Crystal, Space group, Theory, Result
La2Pt3Ga5, Ibam, r2SCAN, lanthanum 5d density of states at the Fermi energy per eV per lanthanum atom 0.69; lanthanum 4f density of states at the Fermi energy per eV per lanthanum atom 0.091; platinum 5d density of states at the Fermi energy per eV per platinum atom 0.35; gallium 4s density of states at the Fermi energy per eV per gallium atom 0.039; gallium 4p density of states at the Fermi energy per eV per gallium atom 0.39
YAlSi, I41md, r2SCAN, yttrium 4d density of states at the Fermi energy per eV per yttrium atom 0.11; aluminum 3p density of states at the Fermi energy per eV per aluminum atom 0.038; silicon 3p density of states at the Fermi energy per eV per silicon atom 0.029
Hf4BSe5, C2/m, r2SCAN, hafnium 5d density of states at the Fermi energy per eV per hafnium atom 0.45; boron 2p density of states at the Fermi energy per eV per boron atom 0.080; selenium 4p density of states at the Fermi energy per eV per selenium atom 0.11
TaNb2Sn, P4_2/mmc, r2SCAN, tantalum 5d density of states at the Fermi energy per eV per tantalum atom 1.16; niobium 4d density of states at the Fermi energy per eV per niobium atom 1.25; tin 5s density of states at the Fermi energy per eV per tin atom 0.028; tin 5p density of states at the Fermi energy per eV per tin atom 0.26
MgIr, Cmmm, r2SCAN, iridium 5d density of states at the Fermi energy per eV per iridium atom 0.37
LaRhPd, Imma, r2SCAN, lanthanum 5d density of states at the Fermi energy per eV per lanthanum atom 0.52; lanthanum 4f density of states at the Fermi energy per eV per lanthanum atom 0.060; rhodium 4d density of states at the Fermi energy per eV per rhodium atom 0.55; palladium 4d density of states at the Fermi energy per eV per palladium atom 0.29
BaYAuSi3, Fmmm, r2SCAN, barium 5d density of states at the Fermi energy per eV per barium atom 0.55; yttrium 4d density of states at the Fermi energy per eV per yttrium atom 1.06; gold 5d density of states at the Fermi energy per eV per gold atom 0.075; silicon 3p density of states at the Fermi energy per eV per silicon atom 0.16
LiCrAl6, P4/mmm, r2SCAN, chromium 3d density of states at the Fermi energy per eV per chromium atom 0.40; aluminum 3p density of states at the Fermi energy per eV per aluminum atom 0.15
AgIn6Ga3, P2_1/c, r2SCAN, silver 4d density of states at the Fermi energy per eV per silver atom 0.052; indium 5s density of states at the Fermi energy per eV per indium atom 0.11; indium 5p density of states at the Fermi energy per eV per indium atom 0.31; gallium 4s density of states at the Fermi energy per eV per gallium atom 0.094; gallium 4p density of states at the Fermi energy per eV per gallium atom 0.29
TaWAl2, Pm, r2SCAN, tantalum 5d density of states at the Fermi energy per eV per tantalum atom 0.48; tungsten 5d density of states at the Fermi energy per eV per tungsten atom 0.52; aluminum 3p density of states at the Fermi energy per eV per aluminum atom 0.16
Ca3Au2In3, P-62m, r2SCAN, calcium 3d density of states at the Fermi energy per eV per calcium atom 0.34; gold 5d density of states at the Fermi energy per eV per gold atom 0.043; indium 5s density of states at the Fermi energy per eV per indium atom 0.056; indium 5p density of states at the Fermi energy per eV per indium atom 0.50
Y2MnRh4Ge3, P-4m2, r2SCAN, yttrium 4d density of states at the Fermi energy per eV per yttrium atom 0.60; manganese 3d density of states at the Fermi energy per eV per manganese atom 0.39; rhodium 4d density of states at the Fermi energy per eV per rhodium atom 0.37; germanium 4s density of states at the Fermi energy per eV per germanium atom 0.040; germanium 4p density of states at the Fermi energy per eV per germanium atom 0.38